Computed values

- KVO2(OH)2 [Fdd2]: B3LYP net moment 0.00 μB/formula unit
- barium zinc oxysulfide [No. 63]: r2SCAN+rVV10 magnetic moment per formula unit 0.00 μB
- Mg3Ni7As4 [C2/m]: r2SCAN meta-GGA magnetic moment 0.00 μB per formula unit
- BaGeMg [No. 129]: rev-vdW-DF2 net moment per formula unit 0.00 μB
- Nb3O8Tl [No. 12]: r2SCAN+rVV10 net moment 0.00 μB/formula unit
- IrSTh2 [No. 141]: r2SCAN meta-GGA total spin moment 0.00 μB/formula unit
- Fe4K7Te8 [No. 9]: r2SCAN+rVV10 magnetic moment per formula unit 7.00 μB
- NaCl-type cerium monosulfide: vdW-DF2 (remark: in its own antiferromagnetic order) magnetic moment per formula unit 0.00 μB
- B2Ca2N2Pd [No. 71]: r2SCAN meta-GGA magnetic moment 0.00 μB/formula unit
- Heusler Rh2MnGe [Fm-3m]: r2SCAN+D4 total magnetization per formula unit 5.01 μ_B
- TbAgS2 [R-3m]: PBEsol+U+SOC (remark: another spin order may be lower) net magnetisation 5.94 μB per formula unit
- Th2SiTe2 [P-3m1]: r2SCAN+rVV10 magnetic moment 0.00 μB/formula unit
- Al5CoCu3Ni [No. 99]: MS-B86bl (remark: another spin order may be lower) total spin moment per formula unit 0.66 μB
- Co2FePb3 [No. 51]: r2SCAN meta-GGA total magnetization per formula unit 6.28 μ_B
- Ni2Pd [No. 164]: SCAN total magnetic moment 1.87 μB per formula unit
- Cr2GeSe6V [No. 146]: r2SCAN meta-GGA magnetic moment 7.48 μB per formula unit
- U4Rh2C3 [P4/mmm]: DFT (PBE) net magnetic moment 0.00 μB/formula unit
- Fe4GaIn3Ir8 [No. 221]: r2SCAN-L (remark: another spin order may be lower) magnetic moment 17.24 μB/formula unit
- CrMn2Pd [No. 225]: r2SCAN meta-GGA total spin moment per formula unit 4.8 μB
- AlMnPd4 [No. 65]: r2SCAN meta-GGA net moment per formula unit 0.00 μB
- Au2GaInO4 [No. 164]: HSE06 hybrid DFT net moment per formula unit 0.00 μB
- Ba3N3W [No. 176]: r2SCAN meta-GGA net moment 0.00 μB/formula unit
- CaBi2S4 [R-3m]: HSE06+D3 total spin moment per formula unit 0.00 μB
- LiAlF4 [P21/c]: DFT (PBEsol) net magnetic moment 0.00 μB/formula unit
- AlNaO8V3 [No. 8]: PBE+U total spin moment per formula unit 3.00 μB
- InNi2Sn [No. 25]: DFT (PBE) net magnetisation 0.00 μB per formula unit
- lutetium oxyfluoride [No. 14]: HSE06 hybrid DFT total magnetic moment per formula unit 0.00 μB
- rubidium sulphide [No. 136]: r2SCAN+rVV10 total spin moment 0.00 μB per formula unit
- AgCl4Cu [No. 14]: rev-vdW-DF2 magnetic moment per formula unit 0.00 μB
- PrBi2O4I [P4/mmm]: r2SCAN+rVV10 (remark: 4f moments left out) magnetic moment 0.00 μB/formula unit
- CdCs2O2 [No. 72]: HSE06 hybrid DFT magnetic moment 0.00 μB/formula unit
- MnO8Ti3 [No. 8]: r2SCAN meta-GGA (remark: another spin order may be lower) total spin moment 3.0 μB per formula unit